| compound | symmetry | theory | remark | result |
|---|---|---|---|---|
| TbMnN2 | P4/mmm | PBEsol, harmonic | - | PBEsol first phonon gap edge ratio (upper/lower, 1 if gapless) 1; zero-point vibrational energy calculated with PBEsol 63.4 meV/atom; phonon entropy at 298 K calculated with the PBEsol functional 85.2 J/(mol K) |
| CSi7 | P3m1 | PET-OMAD-S (machine-learned potential) | doubtful: differences from other cells or methods may come from unequal k-meshes, smearings or other settings | αV/3 (300 K) -0.645 ppm/K; mean Gruneisen parameter ⟨γ⟩ (300 K) -0.103; S_298.15 162.56 J/(mol K) |
| RbMnO2 | Cmcm | a learned potential, harmonic, at constant volume, on a structure that the potential relaxed and DFT didn't | - | constant-volume heat capacity CV at 298 K (MLIP, harmonic approximation) 80.8 J/(mol K) |
| SrCaSi | Pnma | r²SCAN, harmonic | - | S_vib(298 K, r2SCAN) 107.7 J/(mol K); lowest phonon frequency at cell-doubling wave vectors from r2SCAN (negative values denote imaginary modes) 50 cm⁻¹; max. phonon frequency at q = 0 (r2SCAN, without NAC) 245 cm⁻¹; centre of gravity of the r²SCAN vibrational density of states 152 cm⁻¹; zero-point energy (r2SCAN) 28.2 meV/atom; wavenumber of the largest imaginary mode at the r²SCAN level (written as negative, 0 if absent) 0 cm⁻¹ |